r2SCAN meta-GGA predicts that SrCuAgSi2 (space group I-4m2) has a Sr 4d contribution to N(E_F) in states per eV per Sr atom of 0.28, a Cu 3d contribution to N(E_F) in states per eV per Cu atom of 0.12, an Ag 4d contribution to N(E_F) in states per eV per Ag atom of 0.079 and a Si 3p contribution to N(E_F) in states per eV per Si atom of 0.40.

r²SCAN+rVV10 with HSE06 band edges gives a chromium dopant on a titanium site in 1T-titanium disulfide (remark: further charges may be stable) an unpaired electron count at charge -1 of 3.

HSE06 hybrid DFT gives CaHfV₂O₈ (space group I4̄m2, no. 119) a calculated VBM–CBM gap of 4.07 eV.

r2SCAN meta-GGA gives Ho2Th (space group Immm) a theoretical density of 9.94 g/cm³ and a Fermi-level density of states of 1.454 per eV per atom.

r²SCAN and r²SCAN+rVV10 gives CaAs₂S₄ (space group P1, no. 1) (remark: signs depend on the cell's orientation) an electro-optic coefficient r11 of 22.5 pm/V, an electro-optic coefficient r33 of -13.8 pm/V, an electro-optic coefficient r13 of 8.85 pm/V, an electro-optic coefficient r31 of -7.96 pm/V, an electro-optic coefficient r23 of -5.88 pm/V and an electro-optic coefficient r22 of 5.28 pm/V.

r²SCAN+U predicts that Rb₂ZnMnF₆ (space group Fm3̄m, no. 225) has a m*_DOS (electrons) of 0.48 mₑ, an effective conduction band density of states (300 K) of 8.4e+18 per cm³, an energy distance to the next-lowest conduction band with the same spin orientation of 1.58 eV, an effective mass of a hole (m*_h) of 1.6 mₑ, a hole DOS mass m_dh of 3.1 mₑ and a N_V (300 K) of 1.4e+20 per cm³.

HSE06 + spin-orbit coupling predicts that electrons in barium oxide (BaO) (space group P6₃/mmc, no. 194) has a peak relaxation-time-normalized power factor at 300 K of 6.3 ×10¹⁰ W/(m K² s), a peak relaxation-time-normalized power factor at 600 K of 22 ×10¹⁰ W/(m K² s) and a peak relaxation-time-normalized power factor at 900 K of 47 ×10¹⁰ W/(m K² s).

r2SCAN meta-GGA predicts that tantalum dioxide (TaO₂) (space group I4₁/a, no. 88) has an ε_s of 25.9.

HSE06 + spin-orbit coupling gives electrons in MgGaRhO4 (space group Imma) a peak relaxation-time-normalized power factor at 300 K of 9.9 ×10¹⁰ W/(m K² s), a peak relaxation-time-normalized power factor at 600 K of 31 ×10¹⁰ W/(m K² s) and a peak relaxation-time-normalized power factor at 900 K of 55 ×10¹⁰ W/(m K² s).

r2SCAN meta-GGA predicts that VCo₂Ga₃ (space group P4/mmm, no. 123) has an interband ε_2 at 3 eV of 13 and an interband ε_2 at 5 eV of 9.5.

HSE06 hybrid DFT gives amorphous TiO<sub>2</sub>-doped SiO<sub>2</sub> (8 mol% TiO<sub>2</sub>) (remark: a learned potential made the glass) a calculated band gap including tail states of 5.175 eV.

r2SCAN meta-GGA predicts that Mg2LaCu (space group F-43m) has a unit-cell parameter a of 7.143 angstrom, a theoretical density of 4.576 g/cm³ and an avg. NN distance r_NN of 3.093 angstrom.